SiGe (Pmma) / SevenNet-l3i5 (machine-learned potential) / volume of the unit cell: 87.63 Å³ / number of formula units Z: 2 / volume per atom: 21.91 Å³
Sc3Al2GaN6 (R3) / PET-OMAD-S (machine-learned potential) / volume of the unit cell (hexagonal axes, 36 atoms): 447.1 Å³ / volume per atom: 12.42 Å³
SrCaBr2 (R-3m) / PBEsol / unit cell volume (hexagonal axes, 12 atoms): 454.4 Å³
In3ScO6 (Pmn21) / vdW-DF2 / unit-cell volume (Z = 2): 257.7 Å³
Y3C2 (C2/m) / HISS / cell volume V: 215.1 Å³ / number of atoms in the cell: 10
GaZrPd2 (Fm-3m) / r2SCAN0 / unit-cell volume (Z = 4): 260.3 Å³
CsCl-type IrSc / r²SCAN / conventional cell volume: 33.14 Å³ / number of formula units Z: 1
FeGe3Se2Te2 (Cm) / PET-OMat-S (machine-learned potential) (remark: not the ground state) / cell volume (Z = 2): 392.4 Å³ / volume per atom: 24.52 Å³
YZrN2 (P63/mmc) / r2SCAN+rVV10 / unit cell volume (8 atoms): 104.9 Å³
CaLiP (P63/mmc) / HSE06 / unit cell volume (Z = 2): 115.2 Å³
HfCaNP (R3m) / PET-OMAD-S (machine-learned potential) / volume of the conventional unit cell (hexagonal axes, 12 atoms): 193.2 Å³
Hg4ZnSTe4 (Imm2) / r²SCAN / unit cell volume: 639.2 Å³ / number of formula units Z: 2
chromium disilicide (I4/mmm) / r²SCAN / cell volume: 69.68 Å³ / number of atoms in the cell: 6 / volume per atom: 11.61 Å³
delta-Ni2Al3 / EAM (force field) / unit cell volume: 67.15 Å³ / number of formula units Z: 1 / volume per atom: 13.43 Å³
In3SbAs2 (Imm2) / SevenNet-l3i5 (machine-learned potential) / unit-cell volume: 381.5 Å³ / number of formula units Z: 2
GaMn2C (R3m) / r²SCAN / unit cell volume (hexagonal axes, Z = 3): 135.7 Å³
Fe2Sb3 (R-3c) / MACE-MPA-0 (machine-learned potential) / unit cell volume (hexagonal axes): 597.3 Å³ / number of atoms in the cell: 30
MgZn3S3Se (Pm) / PBEsol / volume of the conventional unit cell: 166.3 Å³ / number of atoms in the cell: 8
MoNb (Cmm2) / PBEsol / volume of the conventional unit cell: 195.7 Å³ / number of formula units Z: 6
Zn3MgS2Se2 (Fmm2) / PET-OMat-S+D3(BJ) (machine-learned potential) / cell volume: 695.7 Å³ / number of formula units Z: 4
W3V2Ta (Amm2) / PET-OMAD-S (machine-learned potential) / unit cell volume (12 atoms): 181.8 Å³
AuNaP2 (Cm) / PBEsol / unit-cell volume: 181.0 Å³ / number of formula units Z: 2
CaSr5 (Pmmn) / r2SCAN+rVV10 / unit cell volume (Z = 2): 639.7 Å³
ZrAuPb (P-6m2) / PET-OMAD-S (machine-learned potential) / volume of the unit cell: 127.9 Å³ / number of formula units Z: 2
GdBaCl5 (C2/c) / r2SCAN+rVV10 / unit-cell volume (Z = 4): 716.5 Å³
yttrium titanium tantalate (P-31c) / PBEsol / volume of the unit cell: 221.5 Å³ / number of formula units Z: 2
Ba2GeF8 (C2/m) / r²SCAN / unit-cell volume: 377.9 Å³ / number of atoms in the cell: 22
ZnAg2La4Mg (R-3m) / PBEsol / unit cell volume (hexagonal axes): 645.0 Å³ / number of formula units Z: 3 / volume per atom: 26.88 Å³
IrBa3O6 (C2/m) / r²SCAN / unit-cell volume (Z = 2): 337.4 Å³ / volume per atom: 16.87 Å³
CdZnNH2F3 (Cmc21) / HSE06 / cell volume: 404.2 Å³ / number of atoms in the cell: 32
CdYCsSe3 (Cmcm) / vdW-DF-cx / unit cell volume (24 atoms): 733.0 Å³ / volume per atom: 30.54 Å³
PdSiGe2P2 (P1) / PET-MAD-S 1.6 (machine-learned potential) / volume of the conventional unit cell: 218.4 Å³ / number of formula units Z: 2